First-principles data

According to r2SCAN+D3(BJ), Bi7SbSe12 (Pm) has a mean distance from the Se site to its first shell of neighbours of 2.921 Å.